{"formula": "ScPtBi", "sg": "F-43m", "case": "free carriers (electrons)", "xc": "HSE06 + SOC", "Seebeck coefficient (1e+18 cm⁻³ doping, 300 K) [μV K⁻¹]": -18, "Seebeck coefficient (1e+19 cm⁻³ doping, 300 K) [μV K⁻¹]": -106, "Seebeck coefficient (1e+20 cm⁻³ doping, 300 K) [μV K⁻¹]": -54}
{"formula": "Ba₂BiScO₅", "sg": "Cmc2₁", "case": "free carriers (electrons)", "xc": "r2SCAN + SOC", "Seebeck coefficient (1e+18 cm⁻³ doping, 300 K) [μV K⁻¹]": -602, "Seebeck coefficient (1e+19 cm⁻³ doping, 300 K) [μV K⁻¹]": -404, "Seebeck coefficient (1e+20 cm⁻³ doping, 300 K) [μV K⁻¹]": -211, "Seebeck coefficient (1e+21 cm⁻³ doping, 300 K) [μV K⁻¹]": -62}
{"formula": "Ba3In2O5Se", "sg": "P4/mmm", "case": "electrons", "xc": "r2SCAN + SOC", "remark": "The undoped crystal's own electrons and holes change the coefficient by 10 μV/K or more up to 10¹⁸ per cm³ at 900 K, and the second set's often at heavier doping and lower temperature too. Those values hang on the gap, and on giving electrons and holes the same relaxation time. r2SCAN usually makes a gap too narrow. HSE06 gives these bands a gap of 1.31 eV", "Seebeck coefficient (1e+18 cm⁻³ doping, 300 K) [μV K⁻¹]": -302, "Seebeck coefficient (1e+19 cm⁻³ doping, 300 K) [μV K⁻¹]": -128, "Seebeck coefficient (1e+20 cm⁻³ doping, 300 K) [μV K⁻¹]": -34}
{"formula": "Sr3Ti2O5F4", "sg": "I4/mmm", "case": "electrons", "xc": "r2SCAN + SOC", "Seebeck coefficient (1e+18 cm⁻³ doping, 300 K) [μV K⁻¹]": -499, "Seebeck coefficient (1e+19 cm⁻³ doping, 300 K) [μV K⁻¹]": -302, "Seebeck coefficient (1e+20 cm⁻³ doping, 300 K) [μV K⁻¹]": -127, "Seebeck coefficient (1e+21 cm⁻³ doping, 300 K) [μV K⁻¹]": -103}
{"formula": "KNaO", "sg": "P4/nmm", "case": "electrons", "xc": "r2SCAN + SOC", "Seebeck coefficient (1e+18 cm⁻³ doping, 300 K) [μV K⁻¹]": -370, "Seebeck coefficient (1e+19 cm⁻³ doping, 300 K) [μV K⁻¹]": -183, "Seebeck coefficient (1e+20 cm⁻³ doping, 300 K) [μV K⁻¹]": -54}
{"formula": "AgCu2AsS4", "sg": "I-42m", "case": "electrons", "xc": "HSE06 + SOC", "Seebeck coefficient (1e+18 cm⁻³ doping, 300 K) [μV K⁻¹]": -336, "Seebeck coefficient (1e+19 cm⁻³ doping, 300 K) [μV K⁻¹]": -185, "Seebeck coefficient (1e+20 cm⁻³ doping, 300 K) [μV K⁻¹]": -108, "Seebeck coefficient (1e+21 cm⁻³ doping, 300 K) [μV K⁻¹]": -41}
{"formula": "calcium pyroniobate (Ca₂Nb₂O₇)", "sg": "C2/m", "case": "free carriers (electrons)", "xc": "HSE06 + SOC", "Seebeck coefficient (1e+18 cm⁻³ doping, 300 K) [μV K⁻¹]": -737, "Seebeck coefficient (1e+19 cm⁻³ doping, 300 K) [μV K⁻¹]": -538, "Seebeck coefficient (1e+20 cm⁻³ doping, 300 K) [μV K⁻¹]": -340, "Seebeck coefficient (1e+21 cm⁻³ doping, 300 K) [μV K⁻¹]": -142}
{"formula": "ordered Mg₀.₇₅Hg₀.₂₅O", "sg": "Cmmm", "case": "hole transport", "xc": "HSE06 + SOC", "Seebeck coefficient (1e+18 cm⁻³ doping, 300 K) [μV K⁻¹]": 625, "Seebeck coefficient (1e+19 cm⁻³ doping, 300 K) [μV K⁻¹]": 426, "Seebeck coefficient (1e+20 cm⁻³ doping, 300 K) [μV K⁻¹]": 228, "Seebeck coefficient (1e+21 cm⁻³ doping, 300 K) [μV K⁻¹]": 54}
{"formula": "K₂Ca(CO₃)₂", "sg": "R-3m", "case": "free carriers (electrons)", "xc": "HSE06 + SOC", "Seebeck coefficient (1e+18 cm⁻³ doping, 300 K) [μV K⁻¹]": -448, "Seebeck coefficient (1e+19 cm⁻³ doping, 300 K) [μV K⁻¹]": -255, "Seebeck coefficient (1e+20 cm⁻³ doping, 300 K) [μV K⁻¹]": -95, "Seebeck coefficient (1e+21 cm⁻³ doping, 300 K) [μV K⁻¹]": -40}
{"formula": "ordered CaSe₀.₅S₀.₅", "sg": "P4/nmm", "case": "hole transport", "xc": "r2SCAN + SOC", "Seebeck coefficient (1e+18 cm⁻³ doping, 300 K) [μV K⁻¹]": 461, "Seebeck coefficient (1e+19 cm⁻³ doping, 300 K) [μV K⁻¹]": 271, "Seebeck coefficient (1e+20 cm⁻³ doping, 300 K) [μV K⁻¹]": 123, "Seebeck coefficient (1e+21 cm⁻³ doping, 300 K) [μV K⁻¹]": 32}
{"formula": "BiIrS", "sg": "P213", "case": "electrons", "xc": "HSE06 + SOC", "Seebeck coefficient (1e+18 cm⁻³ doping, 300 K) [μV K⁻¹]": -546, "Seebeck coefficient (1e+19 cm⁻³ doping, 300 K) [μV K⁻¹]": -351, "Seebeck coefficient (1e+20 cm⁻³ doping, 300 K) [μV K⁻¹]": -182, "Seebeck coefficient (1e+21 cm⁻³ doping, 300 K) [μV K⁻¹]": -91}
{"formula": "inverse perovskite Sr₃GeO", "sg": "Pnma", "case": "free carriers (electrons)", "xc": "r2SCAN + SOC", "remark": "The undoped crystal's own electrons and holes change the coefficient by 10 μV/K or more up to 10¹⁸ per cm³ at 600 K and up to 10¹⁹ at 900 K, and the second set's often at heavier doping and lower temperature too. Those values hang on the gap, and on giving electrons and holes the same relaxation time. r2SCAN usually makes a gap too narrow. HSE06 gives these bands a gap of 0.70 eV", "Seebeck coefficient (1e+18 cm⁻³ doping, 300 K) [μV K⁻¹]": -356, "Seebeck coefficient (1e+19 cm⁻³ doping, 300 K) [μV K⁻¹]": -186, "Seebeck coefficient (1e+20 cm⁻³ doping, 300 K) [μV K⁻¹]": -77}